Simulation summary

[DFT (r2SCAN)] H as an interstitial at the interface of Sc3Si5(11-20) on Si(001), 1.12×10¹⁴ per cm² (remark: an idealized interface; this method failed its lab check): E(interstitial in Si interior) − E(main interface site) = 1.64 eV, interstitial site energy at the interface, referenced to the main interface site = 0.00 eV, relative defect energy of X_Si in the interface, referred to the main interface site = 0.17 eV, E(interstitial in Sc3Si5 bulk) − E(main interface site) = 0.08 eV